Calculations on Zr3Te (zirconium telluride) (#82) with r2SCAN+rVV10 yield a volume of the conventional unit cell (Z = 8) of 728.0 Å³ and a volume per atom of 22.75 Å³.